Simulation summary

Ra4Ce3O10 [I4/mmm]
functional: DFT-r2SCAN
electrons per atom (filled shells, Ce 5d): 1.6
band centre from the valence band top (filled shells, Ce 5d): -2.33 eV
electrons per atom (filled shells, Ce 4f): 0.9
band centre from the valence band top (filled shells, Ce 4f): -0.97 eV
electrons per atom (filled shells, O 2p): 4.9
band centre from the valence band top (filled shells, O 2p): -1.40 eV

CaMg8Ga4 [No. 139]
functional: DFT-r2SCAN
states at the Fermi level per eV per atom of its element (Ca 3d): 0.46
states at the Fermi level per eV per atom of its element (Ga 4s): 0.095
states at the Fermi level per eV per atom of its element (Ga 4p): 0.40

MgPt3O6 [Cmmm], electrons
functional: r²SCAN + spin-orbit coupling
remark: The undoped crystal's own electrons and holes change the coefficient by 10 μV/K or more up to 10²⁰ per cm³ at 600 K and up to 10²⁰ at 900 K, and the second set's often at heavier doping and lower temperature too. Those values, of which some even have their sign reversed, hang on the gap, and on giving electrons and holes the same relaxation time. r2SCAN usually makes a gap too narrow. HSE06 gives these bands a gap of 1.21 eV
Seebeck coefficient at 900 K (doping 1e+18 per cm³): 229 μV/K
Seebeck coefficient at 900 K (doping 1e+19 per cm³): 210 μV/K
Seebeck coefficient at 900 K (doping 1e+20 per cm³): -42 μV/K
Seebeck coefficient at 900 K (doping 1e+21 per cm³): -230 μV/K

TlBiS2 [No. 166]
functional: r²SCAN+rVV10
formation energy: -0.50 eV/atom